{"compound": "In4P3Te", "space_group": "Pm-3m, cubic", "method": "PET-OMAD-S (machine-learned potential)", "G_VRH [GPa]": 35.19, "VRH-averaged elastic modulus E [GPa]": 90.53, "maximum zone-centre vibrational frequency of the computational cell [cm-1]": 215.2, "νH": 0.286, "longitudinal acoustic velocity (polycrystalline average) [km s⁻¹]": 4.343, "vt (polycrystal) [km s⁻¹]": 2.377}
{"compound": "rock-salt TiN", "space_group": "Fm-3m", "method": "PET-OMAD-S (machine-learned potential)", "G_VRH [GPa]": 166.3, "VRH-averaged elastic modulus E [GPa]": 417.1, "elastic stiffness constant C11 [GPa]": 594.8, "elastic stiffness constant C12 [GPa]": 126.8, "elastic stiffness constant C44 [GPa]": 131.9, "maximum zone-centre vibrational frequency of the computational cell [cm-1]": 575.6, "expt.": "shear modulus = 192 GPa (cubic), Young's modulus = 450 GPa (298 K), C11 = 625 GPa (cubic), C12 = 165 GPa (cubic), C44 = 170 GPa (cubic)"}
{"compound": "Sn2TeS6", "space_group": "P-31m, trigonal", "method": "MACE-MPA-0+D3(BJ) (machine-learned potential)", "G_VRH [GPa]": 19.25, "VRH-averaged elastic modulus E [GPa]": 49.13, "elastic stiffness constant C11 [GPa]": 116.4, "elastic stiffness constant C12 [GPa]": 40.27, "elastic stiffness constant C13 [GPa]": 11.38, "elastic stiffness constant C33 [GPa]": 35.76}
{"compound": "LiTmNiSn", "space_group": "F-43m, cubic", "method": "PET-OMat-S (machine-learned potential)", "G_VRH [GPa]": 58.79, "VRH-averaged elastic modulus E [GPa]": 143.4, "elastic stiffness constant C11 [GPa]": 151.6, "elastic stiffness constant C12 [GPa]": 52.26, "elastic stiffness constant C44 [GPa]": 65.78, "νH": 0.220}
{"compound": "BaSrCu2Ge4", "space_group": "Amm2, orthorhombic", "system": "periodic 1/1 multilayer", "method": "PET-MAD-S 1.6 (machine-learned potential)", "G_VRH [GPa]": 40.27, "VRH-averaged elastic modulus E [GPa]": 99.83, "maximum zone-centre vibrational frequency of the computational cell [cm-1]": 235.6, "νH": 0.240, "longitudinal acoustic velocity (polycrystalline average) [km s⁻¹]": 4.362, "vt (polycrystal) [km s⁻¹]": 2.552}
{"compound": "Ru2Co5Ni3", "space_group": "P3m1, trigonal", "method": "PET-OMat-S (machine-learned potential)", "G_VRH [GPa]": 96.64, "VRH-averaged elastic modulus E [GPa]": 249.8, "elastic stiffness constant C11 [GPa]": 350.3, "elastic stiffness constant C12 [GPa]": 150.2, "elastic stiffness constant C13 [GPa]": 115.9, "elastic stiffness constant C33 [GPa]": 341.5}
{"compound": "BaLaN4", "space_group": "C2, monoclinic", "method": "PET-OMAD-S (machine-learned potential)", "G_VRH [GPa]": 24.70, "VRH-averaged elastic modulus E [GPa]": 64.83, "νH": 0.313, "longitudinal acoustic velocity (polycrystalline average) [km s⁻¹]": 4.034, "vt (polycrystal) [km s⁻¹]": 2.106, "Debye temperature from elastic wave velocities [K]": 275.4}
{"compound": "MnCo4Ga5", "space_group": "P4/mmm, tetragonal", "method": "PET-OMat-S (machine-learned potential)", "G_VRH [GPa]": 63.54, "VRH-averaged elastic modulus E [GPa]": 167.2, "elastic stiffness constant C11 [GPa]": 231.3, "elastic stiffness constant C12 [GPa]": 98.81, "elastic stiffness constant C13 [GPa]": 133.1, "elastic stiffness constant C33 [GPa]": 172.0}
{"compound": "Hf2N2AtBr", "space_group": "C2/c, monoclinic", "method": "PET-MAD-S 1.6+D3(BJ) (machine-learned potential)", "G_VRH [GPa]": 20.34, "VRH-averaged elastic modulus E [GPa]": 51.27, "maximum zone-centre vibrational frequency of the computational cell [cm-1]": 765.0, "ΔE_mix vs. Pmmn HfNAt and Pmmn HfNBr [meV atom⁻¹]": 0.618, "νH": 0.260}
{"compound": "Ba2ZrTiSe6", "space_group": "Fm-3m", "method": "GGA-PBEsol", "G_VRH [GPa]": 29.69, "VRH-averaged elastic modulus E [GPa]": 77.52, "elastic stiffness constant C11 [GPa]": 116.9, "elastic stiffness constant C12 [GPa]": 41.18, "elastic stiffness constant C44 [GPa]": 25.22, "νH": 0.305}
{"compound": "Hg7S5Te2", "space_group": "R3m, rhombohedral", "method": "Stillinger-Weber (force field)", "G_VRH [GPa]": 18.41, "VRH-averaged elastic modulus E [GPa]": 49.94, "elastic stiffness constant C11 [GPa]": 81.25, "elastic stiffness constant C12 [GPa]": 45.13, "elastic stiffness constant C13 [GPa]": 44.17, "elastic stiffness constant C33 [GPa]": 92.46}
{"compound": "GaAl5P6", "space_group": "C222, orthorhombic", "method": "GGA-PBEsol", "G_VRH [GPa]": 46.85, "VRH-averaged elastic modulus E [GPa]": 119.1, "νH": 0.271, "theoretical Vickers hardness (Hv, empirical model) [GPa]": 7.074, "longitudinal acoustic velocity (polycrystalline average) [km s⁻¹]": 7.505}